Computed values

BiInTe [P3m1]
functional: hybrid DFT (HSE06)
calculated band gap: 0.00 eV

C₃H₁₀Br₃NSn [P2₁]
functional: r²SCAN+rVV10
electron effective mass: 0.85 electron masses